DFT results

Calculations on hexagonal CsDyS2 (P63/mmc) with r2SCAN+rVV10 yield a unit cell volume (8 atoms) of 227.5 Å³ and a volume per atom of 28.44 Å³.
Calculations on double perovskite Sr2AlTaO6 (Fm-3m) with DFT (PBEsol) yield a unit cell volume of 470.6 Å³, a number of atoms in the cell of 40 and a volume per atom of 11.76 Å³.
Calculations on tetragonal Li2MnF6 (I4122) with DFT (r2SCAN) yield a unit cell volume (Z = 4) of 940.3 Å³.
With DFT (r2SCAN), we obtain for orthorhombic La2Mg4NiRu (Amm2) a unit cell volume (Z = 2) of 363.2 Å³.
Calculations on tetragonal ZrOS (P4/nmm) with DFT (PBEsol) yield a unit cell volume of 80.47 Å³ and a number of formula units Z of 2.
With DFT (PBEsol), we obtain for Cu4ZnHgSn2Se4Te4 (Amm2) a unit cell volume of 834.5 Å³ and a number of formula units Z of 2.
Calculations on Mg2SnTe4 (I-42m) with DFT (PBEsol) yield a unit cell volume of 488.4 Å³ and a number of atoms in the cell of 14.
Calculations on monoclinic Mo12Pt2AgAl (P2/m) with LAK yield a unit cell volume (16 atoms) of 258.1 Å³.